According to r²SCAN with HSE06 band edges, interstitial O (O<sub>i</sub>) in RbNa<sub>2</sub>BO<sub>3</sub> [Pmmn] (optimal growth conditions for forming the defect) (remark: further charges may be stable) has a formation energy (E<sub>F</sub> = E<sub>g</sub>/2) of 2.20 eV.
At the r²SCAN level, TaNi<sub>2</sub>Pt [Cmcm] shows a DOS(E<sub>F</sub>) of 0.49 per eV per atom.
At the r²SCAN level, MgCd<sub>2</sub>WO<sub>6</sub> [P2<sub>1</sub>/c] shows a conduction-band effective mass of 0.99 m0.
At the N12 level, V<sub>2</sub>O [P-3m1] shows an atomic volume of 10.2 Å3/atom.
At the r²SCAN+U level, Sn<sub>5</sub>W<sub>8</sub>O<sub>22</sub> [P6<sub>3</sub>/m] shows a linear pressure coefficient of E<sub>g</sub> of -9.9 meV/GPa, a calculated derivative of the band gap with respect to ln V of 0.72 eV, a calculated rate of change of the minimum vertical gap with the natural logarithm of volume of 0.60 eV and a bulk modulus B of 72.8 GPa.
At the r²SCAN level, Ag<sub>2</sub>Ni<sub>2</sub>AsP [P4mm] (constrained to the Rh<sub>2</sub>Ni<sub>2</sub>AsP lattice) shows a density of states N(E) averaged over approximately E<sub>F</sub> ± 0.2 eV of 0.599 states/eV per atom, a direction-averaged Drude plasma frequency of 5.992 eV, an unscreened plasma energy in the basal plane of 6.233 eV, a Drude ħω_p (c-axis component) of 5.479 eV, a direction-averaged resistivity scaling figure of merit (ρ<sub>0λ</sub>) of 7.705 10⁻¹⁶ Ω m² and a ρλ perpendicular to the c-axis of 7.031 10⁻¹⁶ Ω m².
According to r²SCAN, Mg<sub>2</sub>VSbO<sub>6</sub> [R3] has an average vanadium spin moment with its induced spin polarisation included of 2 μ_B.
According to r²SCAN+U+rVV10, K3Ag2NiBr9 [P21/m] has a net magnetic moment μ of 0.00 μB per atom.